Task: estimate the r2SCAN+rVV10 result for Mg(BF₄)(HF₂) (Cmme, no. 67).
Answer: E_form -3.0 eV atom⁻¹